First-principles data

With BEEF-vdW, we obtain for Cu3Sn4 (P-3m1) (remark: doubtful: it includes the strain energy of another functional's geometry) a formation energy of 0.09 eV/atom.